Computed values

Compound; Space group; Method; Energy above hull [meV/atom]; Cohesive energy [eV/atom]; Density [g/cm³]
C10H14B2Cl4MnN2O4; P-1; r2SCAN+rVV10; 183; 4.77; 1.88